{"formula": "tetragonal Mg4LaAl3", "sg": "#123", "xc": "r²SCAN+SOC", "ΔHf [eV per atom]": -0.15}
{"formula": "NiPt5Cu4Ga2", "sg": "C2/m", "case": "at 4 GPa", "xc": "SOGGA", "volume per atom [Å3/atom]": 12.9}